First-principles data

r2SCAN predicts that Pd1 Pt2 Zn1 (space group P4/mmm) has an energy above hull of 25 meV/atom, a cohesive energy of 4.58 eV/atom, a states at Fermi level of 0.65 per eV per atom, an unenhanced Sommerfeld coefficient of 6.08 mJ/(mol K²), a density of 15.94 g/cm³ and a formation energy with spin-orbit coupling of -0.327 eV/atom. r2SCAN gives Ag1 Al1 Se4 Zn2 (space group I-42m) an isochoric heat capacity (50 K) of 70.4 J/(mol K), an isochoric heat capacity (100 K) of 130.4 J/(mol K), an isochoric heat capacity (200 K) of 174.4 J/(mol K), an isochoric heat capacity (298 K) of 187.2 J/(mol K), an isochoric heat capacity (600 K) of 196.0 J/(mol K) and an isochoric heat capacity (1000 K) of 198.4 J/(mol K). PBEsol gives t-zirconia (ZrO2) a mean linear thermal expansion coefficient at 300 K of 11.03 10⁻⁶/K, a heat capacity at constant pressure at 300 K of 58.14 J/(mol K) and an entropy at 298.15 K of 55.83 J/(mol K). Experimentally, it has a linear thermal expansion coefficient of 10.5 10⁻⁶/K (tetragonal, ceramic, 303 to 873 K, Y2O3-stabilised (Y-TZP)) and a heat capacity of 51.6 J/(mol K) (tetragonal, ceramic, 298 K). Experimentally, ZrO2 (phase not stated) has a standard entropy of 12 cal/(mol K) (298 K). r2SCAN gives B4 Ba5 F2 O12 Zn2 (space group C2/c) an isochoric heat capacity (50 K) of 123 J/(mol K), an isochoric heat capacity (100 K) of 255 J/(mol K), an isochoric heat capacity (200 K) of 382 J/(mol K), an isochoric heat capacity (298 K) of 450 J/(mol K), an isochoric heat capacity (600 K) of 552 J/(mol K) and an isochoric heat capacity (1000 K) of 592 J/(mol K). r2SCAN predicts that NbFe3 (space group R-3m) has an energy above hull of 91 meV/atom, a cohesive energy of 5.04 eV/atom, a states at Fermi level of 1.02 per eV per atom, an unenhanced Sommerfeld coefficient of 9.60 mJ/(mol K²) and a density of 8.13 g/cm³. r2SCAN gives Ba4YPd3O12 (space group R-3m) an energy above hull of 6 meV/atom, a cohesive energy of 4.96 eV/atom, a states at Fermi level of 0.44 per eV per atom, an unenhanced Sommerfeld coefficient of 20.6 mJ/(mol K²) and a density of 6.47 g/cm³. r2SCAN predicts that Ga1 N3 Ti4 (space group P6$_{3}$/mmc) has an energy above hull of 0.0 meV/atom, a cohesive energy of 6.15 eV/atom, a states at Fermi level of 0.17 per eV per atom, an unenhanced Sommerfeld coefficient of 3.28 mJ/(mol K²) and a density of 5.64 g/cm³. r2SCAN+rVV10 gives As1 In3 Se3 (space group Pmn2$_{1}$) a vibrational entropy (50 K) of 55.3 J/(mol K), a vibrational entropy (100 K) of 123.2 J/(mol K), a vibrational entropy (200 K) of 222.6 J/(mol K), a vibrational entropy (298 K) of 287.7 J/(mol K), a vibrational entropy (600 K) of 407.4 J/(mol K) and a vibrational entropy (1000 K) of 495.6 J/(mol K). PBEsol+DMFT gives Ga1 Pd1 Ru1 Zr1 (space group I-4m2) an electronic heat capacity coefficient γ of 2.904 mJ/(mol K²). PBEsol+DMFT predicts that V2MoS2Se4 (space group P3m1) has an electronic heat capacity coefficient γ of 28.089 mJ/(mol K²). r2SCAN, harmonic, at constant volume predicts that Hf2 Si2 W1 (space group P4/mbm) (element: Hf) has a harmonic heat capacity at 298 K by r2SCAN of 110.5 J/(mol K). r2SCAN gives tin(IV) pyrophosphate (SnP2O7) (space group P-1) an isochoric heat capacity (50 K) of 22 J/(mol K), an isochoric heat capacity (100 K) of 61 J/(mol K), an isochoric heat capacity (200 K) of 119 J/(mol K), an isochoric heat capacity (298 K) of 156 J/(mol K), an isochoric heat capacity (600 K) of 211 J/(mol K) and an isochoric heat capacity (1000 K) of 233 J/(mol K). r2SCAN predicts that B3 Pt4 (space group C2/c) has an energy above hull of 63 meV/atom, a cohesive energy of 6.08 eV/atom, a states at Fermi level of 0.25 per eV per atom, an unenhanced Sommerfeld coefficient of 4.13 mJ/(mol K²), a density of 15.31 g/cm³ and a formation energy with spin-orbit coupling of -0.152 eV/atom. PBEsol+DMFT predicts that C1 N3 Nb1 W3 (space group P-6m2) has an electronic heat capacity coefficient γ of 6.648 mJ/(mol K²). PBEsol+DMFT predicts that Ni7 Ta1 (space group Fm-3m) (using the CrNi$_{7}$ cell parameters) has an electronic heat capacity coefficient γ of 40.120 mJ/(mol K²). r2SCAN+rVV10, harmonic, at constant volume predicts that magnesium telluride (MgTe) (space group P6$_{3}$/mmc) (element: Te) has a harmonic heat capacity at 298 K by r2SCAN of 47.8 J/(mol K). PBEsol+DMFT gives Co (space group Im-3m) an electronic heat capacity coefficient γ of 51.59 mJ/(mol K²). Experiment gives Co (P63/mmc) a Sommerfeld coefficient of 4.5 mJ/(mol K²). PBEsol predicts that ordered InP$_{0.25}$As$_{0.75}$ (space group Pm) has a lowest optical phonon at the zone centre (negative if imaginary) of 40.72 cm⁻¹, a mean linear thermal expansion coefficient at 300 K of 5.036 10⁻⁶/K, a mean Grüneisen parameter at 300 K of 0.614, a heat capacity at constant pressure at 300 K of 47.16 J/(mol K) and an entropy at 298.15 K of 74.70 J/(mol K). r2SCAN gives Cu1 Fe4 Pd5 (space group P4/mmm) an energy above hull of 20 meV/atom, a cohesive energy of 4.43 eV/atom, a states at Fermi level of 0.63 per eV per atom, an unenhanced Sommerfeld coefficient of 15.0 mJ/(mol K²) and a density of 9.98 g/cm³. PBEsol+DMFT gives As2 Ba2 Cu1 Ni1 (space group P-6m2) an electronic heat capacity coefficient γ of 6.252 mJ/(mol K²). PBEsol+DMFT predicts that Al1 Ni4 (space group I4/m) has an electronic heat capacity coefficient γ of 17.440 mJ/(mol K²). r2SCAN gives H1 O7 P2 Tl1 (space group P2$_{1}$/c) a vibrational entropy (50 K) of 24 J/(mol K), a vibrational entropy (100 K) of 65 J/(mol K), a vibrational entropy (200 K) of 138 J/(mol K), a vibrational entropy (298 K) of 198 J/(mol K), a vibrational entropy (600 K) of 338 J/(mol K) and a vibrational entropy (1000 K) of 460 J/(mol K). PBEsol+DMFT gives the (100) face of Co1 Ge1 Sm1 (space group Pnma) (10.9 Å thin film) an electronic heat capacity coefficient γ of 4.170 mJ/(mol K²). PBEsol predicts that Al2 Pd1 (space group Fm-3m) has a mean linear thermal expansion coefficient at 300 K of 9.635 10⁻⁶/K, a mean Grüneisen parameter at 300 K of 1.537, a heat capacity at constant pressure at 300 K of 70.02 J/(mol K) and an entropy at 298.15 K of 86.25 J/(mol K). r2SCAN predicts that Pb-alloyed Ni$_{2}$In$_{3}$ (Pb site fraction 6/12 on the In sublattice) (remark: it fails the test of stability) has a volume change on forming from the elements of -7.14 %, a heat of formation of 0.0325 eV/atom and an energy above competing phases of 0.1660 eV/atom. r2SCAN+rVV10 gives As2 Ge1 Na1 Rb2 (space group Ibam) an energy above hull of 56 meV/atom, a cohesive energy of 2.62 eV/atom, a states at Fermi level of 0.24 per eV per atom, an unenhanced Sommerfeld coefficient of 3.48 mJ/(mol K²) and a density of 3.92 g/cm³. ab initio molecular dynamics (r2SCAN, at a learned potential's melting point) gives Ca1 Ga6 (space group P4/mmm) a heat of fusion by ab initio dynamics of 98.7 kJ/mol, a change of volume on melting of 4.6 %, a volume of the crystal at the calculated melting point, by ab initio dynamics of 20.83 Å³ per atom, a density of the melt at the calculated melting point, by ab initio dynamics of 4.99 g/cm³, a mean diffusion coefficient of the melt's atoms at the calculated melting point, by ab initio dynamics of 2.3 10⁻⁵ cm²/s and a density of states at the Fermi level of the melt at the calculated melting point, by ab initio dynamics of 0.40 per eV and atom. r2SCAN gives Mg4IrPdSi2 (space group P-6m2) a volume at 300 K of 17.03 Å³/atom, a density at 300 K of 5.51 g/cm³, a static bulk modulus of 97 GPa, a bulk modulus at 0 K of 95 GPa, a bulk modulus at 300 K of 92 GPa and a heat capacity at constant pressure at 300 K of 183.2 J/(mol K). r2SCAN gives Ir1 Ni3 (space group Pmmn) an energy above hull of 36 meV/atom, a cohesive energy of 5.25 eV/atom, a states at Fermi level of 1.08 per eV per atom, an unenhanced Sommerfeld coefficient of 10.20 mJ/(mol K²), a density of 13.16 g/cm³ and a formation energy with spin-orbit coupling of 0.019 eV/atom. r2SCAN gives FeAl2 (space group Fddd) a vibrational entropy (50 K) of 1.8 J/(mol K), a vibrational entropy (100 K) of 12.3 J/(mol K), a vibrational entropy (200 K) of 40.5 J/(mol K), a vibrational entropy (298 K) of 63.9 J/(mol K), a vibrational entropy (600 K) of 111.9 J/(mol K) and a vibrational entropy (1000 K) of 149.1 J/(mol K). r2SCAN predicts that Cu1 Ga2 Ir2 Ni1 Ti2 (space group P-4m2) has an energy above hull of 58 meV/atom, a cohesive energy of 5.36 eV/atom, a states at Fermi level of 0.43 per eV per atom, an unenhanced Sommerfeld coefficient of 8.16 mJ/(mol K²), a density of 11.18 g/cm³ and a formation energy with spin-orbit coupling of -0.620 eV/atom. PBEsol+DMFT predicts that the (100) surface of Rh3Ga (space group I4/mmm) (3.8 Å film) has an electronic heat capacity coefficient γ of 19.176 mJ/(mol K²).